DFT results

formula  symmetry  measured  theory  result
LiNaCO3  #1  LiNaCO3 (triclinic): size of the birefringence = 0.126 (single crystal, approximate)  r²SCAN shifted to the HSE06 gap  static refractive index n(0) 1.52; ε_inf 2.31; refractive index n (λ = 589 nm) 1.53; optical anisotropy Δn in the long-wavelength limit 0.146; birefringence at a wavelength of 589 nm 0.154; Abbe coefficient 67
C6H11Cl13N2Zn6  #5  -  r²SCAN+rVV10 shifted to the HSE06 gap  static refractive index n(0) 1.71; ε_inf 2.94; refractive index n (λ = 589 nm) 1.74; optical anisotropy Δn in the long-wavelength limit 0.037; birefringence at a wavelength of 589 nm 0.040; Abbe coefficient 41
InS  R-3m  -  r²SCAN shifted to the HSE06 gap  static refractive index n(0) 3.25; ε_inf 10.6; refractive index n (λ = 589 nm) 3.97; optical anisotropy Δn in the long-wavelength limit 0.479; birefringence at a wavelength of 589 nm 0.552; direct absorption onset at α = 1 μm⁻¹ 1.49 eV
C12H18N2Zn  #2  -  r²SCAN+rVV10 shifted to the HSE06 gap  static refractive index n(0) 1.75; ε_inf 3.06; refractive index n (λ = 589 nm) 1.81; optical anisotropy Δn in the long-wavelength limit 0.248; birefringence at a wavelength of 589 nm 0.308; Abbe coefficient 16
Pb5SrBr12  #12  -  r²SCAN shifted to the HSE06 gap + spin-orbit coupling  static refractive index n(0) 2.17; ε_inf 4.69; refractive index n (λ = 589 nm) 2.30; optical anisotropy Δn in the long-wavelength limit 0.103; birefringence at a wavelength of 589 nm 0.126; Abbe coefficient 11
ScY3Na4S8  #166  -  r²SCAN shifted to the HSE06 gap  static refractive index n(0) 2.23; ε_inf 4.98; refractive index n (λ = 589 nm) 2.35; optical anisotropy Δn in the long-wavelength limit 0.118; birefringence at a wavelength of 589 nm 0.149; Abbe coefficient 14
ScMg2BiO6  #146  -  r²SCAN shifted to the HSE06 gap  static refractive index n(0) 2.03; ε_inf 4.13; refractive index n (λ = 589 nm) 2.10; optical anisotropy Δn in the long-wavelength limit 0.049; birefringence at a wavelength of 589 nm 0.052; Abbe coefficient 18
Tl2PtTe3O12  R-3m  -  r²SCAN shifted to the HSE06 gap  static refractive index n(0) 2.13; ε_inf 4.53; refractive index n (λ = 589 nm) 2.21; optical anisotropy Δn in the long-wavelength limit 0.036; birefringence at a wavelength of 589 nm 0.053; Abbe coefficient 18
SnC5ONH4SCl  #2  -  r²SCAN+rVV10 shifted to the HSE06 gap  static refractive index n(0) 2.02; ε_inf 4.07; refractive index n (λ = 589 nm) 2.11; optical anisotropy Δn in the long-wavelength limit 0.348; birefringence at a wavelength of 589 nm 0.404; Abbe coefficient 14
TmDyNa2Te4  #10  -  r²SCAN+rVV10 shifted to the HSE06 gap  static refractive index n(0) 2.62; ε_inf 6.85; refractive index n (λ = 589 nm) 2.94; optical anisotropy Δn in the long-wavelength limit 0.174; birefringence at a wavelength of 589 nm 0.314; direct absorption onset at α = 1 μm⁻¹ 2.91 eV
ZrK2I6  #148  -  r²SCAN+rVV10 shifted to the HSE06 gap  static refractive index n(0) 2.13; ε_inf 4.54; refractive index n (λ = 589 nm) 2.34; optical anisotropy Δn in the long-wavelength limit 0.023; birefringence at a wavelength of 589 nm 0.065; direct absorption onset at α = 1 μm⁻¹ 2.76 eV
Rb2HfF6  P42/mnm  -  r²SCAN shifted to the HSE06 gap  static refractive index n(0) 1.39; ε_inf 1.93; refractive index n (λ = 589 nm) 1.39; optical anisotropy Δn in the long-wavelength limit 0.011; birefringence at a wavelength of 589 nm 0.011; Abbe coefficient 92
C7H17NO2Si  #4  -  r²SCAN+rVV10 shifted to the HSE06 gap  static refractive index n(0) 1.58; ε_inf 2.48; refractive index n (λ = 589 nm) 1.59; optical anisotropy Δn in the long-wavelength limit 0.052; birefringence at a wavelength of 589 nm 0.055; Abbe coefficient 62
CeCl2F2  #65  -  r²SCAN+rVV10 shifted to the HSE06 gap  static refractive index n(0) 2.11; ε_inf 4.47; refractive index n (λ = 589 nm) 2.44; optical anisotropy Δn in the long-wavelength limit 0.496; birefringence at a wavelength of 589 nm 0.880; direct absorption onset at α = 1 μm⁻¹ 2.29 eV
C6H6N6O3  #11  -  r²SCAN+rVV10 shifted to the HSE06 gap  static refractive index n(0) 1.80; ε_inf 3.25; refractive index n (λ = 589 nm) 1.88; optical anisotropy Δn in the long-wavelength limit 0.530; birefringence at a wavelength of 589 nm 0.651; Abbe coefficient 12
C9H13CuN4S4  #2  -  r²SCAN+rVV10 shifted to the HSE06 gap  static refractive index n(0) 2.13; ε_inf 4.55; refractive index n (λ = 589 nm) 2.54; optical anisotropy Δn in the long-wavelength limit 0.758; birefringence at a wavelength of 589 nm 1.671; direct absorption onset at α = 1 μm⁻¹ 1.48 eV